C₃HBrTe₃ (P2₁/c, no. 14), under 4 GPa pressure / rVV10 / V/N: 20.3 A^3/atom
AlPt₃Ti (C2/c, no. 15) / r2SCAN / mean ε2 over 800–2500 nm (interband only, no Drude term): 33
Al₈Mn₄Sm (I4/mmm, no. 139) / r2SCAN / bulk modulus B_0: 94 GPa
ScAgSrF₆ (P3̄1c, no. 163) / r2SCAN / main component V_zz of the EFG tensor at Ag: 3.61 ×10²¹ V/m² / quadrupole asymmetry parameter for silver: 0.00 / main component V_zz of the EFG tensor at Sr: 1.44 ×10²¹ V/m² / quadrupole asymmetry parameter for strontium: 0.00 / Sr quadrupolar coupling magnitude: 10.6 MHz / highest pure quadrupole resonance frequency of strontium: 1.77 MHz
AlGaSnBi2 (I-4m2) / r²SCAN-L / electronic density of states near the Fermi level (within about 0.4 eV): 0.503 states/eV per atom
Sr2GeO4 (Pna21) / r2SCAN / theoretical E_g of the non-polar reference phase: 4.43 eV
BeLiKF₄ (P6₃, no. 173), CB electrons / r²SCAN + spin-orbit coupling / Seebeck coefficient S at T = 300 K and doping concentration 1e+18 cm⁻³: -440 uV/K / Seebeck coefficient S at T = 300 K and doping concentration 1e+19 cm⁻³: -246 uV/K / Seebeck coefficient S at T = 300 K and doping concentration 1e+20 cm⁻³: -88 uV/K
AgRb₂PSe₄ (P1̄, no. 2) / r²SCAN+rVV10 / convex hull distance ΔE_hull: 2 meV/atom / cohesive energy per atom: 3.16 eV per atom / crystal density: 4.34 g/cm^3
parawollastonite (calcium metasilicate) (P2₁/c, no. 14), interstitial Si (Siᵢ) / HSE06 / (4+/2+) charge transition level above the VBM: 2.60 eV / (4+/2+) charge transition level below the CBM: 4.11 eV / (2+/0) charge transition level above the VBM: 4.74 eV / (2+/0) charge transition level below the CBM: 1.97 eV / (0/-) charge transition level above the VBM: 5.10 eV / (0/-) charge transition level below the CBM: 1.61 eV
ordered Ba₁.₅Sr₁.₅Au₂ (Amm2, no. 38) / r2SCAN / theoretical band gap including spin-orbit coupling: 0.00 eV
calcium ferrite-type MgAl2O4 (Pnma), O vacancy, site 4c at 0.09 0.25 0.57 / r²SCAN with HSE06 band edges (remark: further charges may be stable) / ZPL energy for hole capture by the +1 charge state: 4.24 eV / Franck–Condon shift for hole capture at charge +1: 1.86 eV / mean phonon energy ħω for hole capture at q = +1: 69 meV / HR factor S, lower limit (h⁺ capture, charge state +1): 27.0 / classical barrier height E_b for nonradiative h⁺ capture at q = +1: 0.76 eV / emission peak energy for radiative hole capture in charge state +1: 2.38 eV
V6CoIr (Pm-3) / r2SCAN / nearest-neighbour V–V distance: 2.31 angstrom / d_NN(V–Co): 2.62 angstrom / d_NN(V–Ir): 2.63 angstrom